First-principles data

| formula | space group | functional | remark | net magnetic moment [μB/formula unit] |
|---|---|---|---|---|
| tetragonal Ru2LaCsO7 | #123 | DFT (r2SCAN) | - | 0.00 |
| rhombohedral Li2H | #166 | rev-vdW-DF2 | - | 0.00 |
| NaF3 | R-3m | DFT (r2SCAN) | - | 0.00 |
| hexagonal Bi2Tl | #191 | r²SCAN+rVV10 | - | 0.00 |
| tetragonal calcium monoaluminate | #82 | DFT (r2SCAN) | - | 0.00 |
| rhombohedral Fe6NO | #148 | hybrid DFT (HSE06) | another spin order may be lower | 19.46 |
| tetragonal GaCo4Mn3 | #123 | DFT (r2SCAN) | - | 12.11 |
| hexagonal Hg3Na | #194 | DFT (r2SCAN) | - | 0.00 |